DFT results

We ran HSE06 on the (100) surface of MgBiS2Br (space group C2/m) (12.6 Å film) and found that its average nearest-neighbour interatomic distance is 2.549 Å, its slab thickness between the outermost nuclei is 11.09 Å and its shortest interatomic distance is 2.463 Å. When a slab cut parallel to the (010) plane of CdSbTl (about 10 Å thick, with Na for the outermost Tl) is calculated with PBEsol, the average nearest-neighbour interatomic distance is 2.923 Å, the thickness t measured between outermost atomic centres is 7.828 Å and the minimum distance d$_{min}$ from a substitution site to any atom in the rest of the slab is 3.184 Å. We ran PBEsol on hexagonal GePdSc (space group #189) (on the lattice of TiPdGe) and found that its average nearest-neighbour interatomic distance is 2.551 Å and its mean distance between the scandium site and the 11 closest atoms is 2.844 Å. When the (100) surface of CaPtAl (space group P4/nmm) (6.3 Å film) is calculated with r2SCAN, the average nearest-neighbour interatomic distance is 2.672 Å, the slab thickness between the outermost nuclei is 4.051 Å and the shortest interatomic distance is 2.429 Å. When Tl2PdF3Br (space group Amm2) (+2.25% shear strain between [001] and [100]) is calculated with HSE06, the average nearest-neighbour interatomic distance is 2.288 Å, the shortest Pd–neighbor distance in the first coordination shell is 1.968 Å and the longest Pd bond length in the first coordination shell is 2.015 Å. When YCO (space group C2/m) (on the lattice of LaCO) is calculated with HSE06, the average nearest-neighbour interatomic distance is 1.908 Å and the mean distance between the yttrium site and the 4 closest atoms is 2.356 Å.